Computed values

formula; space group; theory; result
Sc2Nb3Si3; Amm2; r²SCAN; volume of the conventional unit cell (Z = 4) 553.9 Å³
SrZn2N2; P-3m1; GGA-PBEsol; "volume of the conventional unit cell 65.80 Å³; number of formula units Z 1; volume per atom 13.16 Å³"
monoclinic K₂MnAs₂O₆; No. 4; r2SCAN+U; volume of the conventional unit cell (Z = 2) 398.0 Å³
trigonal YCuTe₂; No. 164; GGA-PBEsol; "volume of the conventional unit cell 98.47 Å³; number of formula units Z 1"
tetragonal Ba₂TbNbO₆; No. 87; PBE+D3; "volume of the conventional unit cell 303.6 Å³; number of atoms in the cell 20; volume per atom 15.18 Å³"
Ag; Fm-3m; DFT-LDA; "volume of the conventional unit cell 65.21 Å³; number of atoms in the cell 4; volume per atom 16.30 Å³"
triclinic Mn₂Fe₇Co; No. 1; GGA-PBEsol; "volume of the conventional unit cell 107.9 Å³; number of atoms in the cell 10; volume per atom 10.79 Å³"
orthorhombic SnHfO₄; No. 65; WC; "volume of the conventional unit cell (Z = 2) 150.4 Å³; volume per atom 12.53 Å³"
CSi2; Imma; GGA-PBEsol; "volume of the conventional unit cell 145.3 Å³; number of formula units Z 4"
CsRbRuCl4Br2; I-4m2; r²SCAN; "volume of the conventional unit cell (18 atoms) 548.6 Å³; volume per atom 30.48 Å³"
rhombohedral Cs₂SrZn₃F₁₂; No. 166; r²SCAN; volume of the conventional unit cell (hexagonal axes, 54 atoms) 872.1 Å³
tetragonal Sr₂MgMoO₆ (strontium magnesium molybdate); No. 87; SevenNet-0 (machine-learned potential); "volume of the conventional unit cell 255.9 Å³; number of formula units Z 2"
tetragonal Cs₂CdF₄; No. 139; PBE+D3(BJ); volume of the conventional unit cell (14 atoms) 299.4 Å³
1T-palladium disulfide; No. 164; optB86b-vdW; "volume of the conventional unit cell (Z = 1) 51.60 Å³; volume per atom 17.20 Å³"
cubic Na₃ScO₃; No. 221; r2SCAN0; volume of the conventional unit cell (7 atoms) 87.58 Å³
Ba(N3)Cl; P21/m; r²SCAN; "volume of the conventional unit cell 194.4 Å³; number of formula units Z 2"
tetragonal Hf₃ZrOs₄; No. 139; r²SCAN; "volume of the conventional unit cell 274.9 Å³; number of formula units Z 2"
Zr5Co2Cu; I4/mcm; r²SCAN; volume of the conventional unit cell (Z = 4) 585.6 Å³
ScAu2Al; Fm-3m; N12; volume of the conventional unit cell (16 atoms) 278.3 Å³
monoclinic GeSnO₄; No. 13; r²SCAN; "volume of the conventional unit cell 125.9 Å³; number of formula units Z 2"
tetragonal NbRh₃Al₂; No. 123; r²SCAN; volume of the conventional unit cell (Z = 1) 84.10 Å³
Al; Fm-3m; r²SCAN; "volume of the conventional unit cell 63.72 Å³; number of atoms in the cell 4"
Nb2Ru5Al; Pmmm; PET-OMat-S (machine-learned potential); volume of the conventional unit cell (8 atoms) 119.7 Å³
RuPt3Al4; P4/mmm; HSE; "volume of the conventional unit cell (Z = 1) 111.6 Å³; volume per atom 13.95 Å³"
monoclinic ZrTi₂Ta; No. 12; r²SCAN; "volume of the conventional unit cell 151.0 Å³; number of atoms in the cell 8"
rhombohedral VNbSi₂; No. 166; r²SCAN; "volume of the conventional unit cell (hexagonal axes) 187.1 Å³; number of formula units Z 3"
monoclinic CsH₂N; No. 8; r²SCAN; "volume of the conventional unit cell 149.5 Å³; number of formula units Z 2"
tetragonal GeSc₂Se₂Te₂; No. 119; r²SCAN; "volume of the conventional unit cell 367.0 Å³; number of atoms in the cell 14"
rhombohedral Hg₇S₃Te₄; No. 160; Stillinger-Weber (force field); volume of the conventional unit cell (hexagonal axes, Z = 3) 1246 Å³
marcasite iron disulfide; -; GGA-PBE; "volume of the conventional unit cell 81.39 Å³; number of atoms in the cell 6"
rhombohedral MnV₃O₆; No. 146; r2SCAN+rVV10; volume of the conventional unit cell (hexagonal axes, Z = 3) 299.4 Å³
trigonal V₃MnFe₂; No. 164; r²SCAN; volume of the conventional unit cell (6 atoms) 78.78 Å³